DFT results

Mg6Pd2Au (P-3m1) | r²SCAN | real permittivity ε′ at 633 nm: -16 | imaginary permittivity ε″ at 633 nm: 13
RhPdPt2 (R-3m) | r²SCAN | real permittivity ε′ at 633 nm: -23 | imaginary permittivity ε″ at 633 nm: 24
Ti₅Ru₆In (Immm, No. 71) | r²SCAN | real permittivity ε′ at 633 nm: 22 | imaginary permittivity ε″ at 633 nm: 34
CaYGa₃ (Cmcm, No. 63) | r²SCAN | real permittivity ε′ at 633 nm: 0.07 | imaginary permittivity ε″ at 633 nm: 18